Simulation summary

## AuYS₂ (space group R-3m, rhombohedral), substitutional Cr impurity at the Y site
r2SCAN+rVV10 with HSE06 band edges results
ZPL energy for hole capture by the -1 charge state: 2.28 eV
relaxation energy E_rel (hole capture, initial charge -1): 0.54 eV
average phonon energy for hole capture in charge state -1: 21 meV
lower bound on the Huang–Rhys factor S for hole capture in charge state -1: 25.3
ΔEb (classical, nonradiative hole capture, q = -1): 1.41 eV
peak emission energy Eem for hole capture at charge -1 (if radiative): 1.74 eV

## AgIn3P2Se2 (space group P-4m2), Mg on In's site, site 2f at 0.5 0.5 0.26
hybrid DFT (HSE06) results
(0/−) level relative to the valence band maximum: 0.07 eV
(0/−) level's depth below the conduction band minimum: 0.88 eV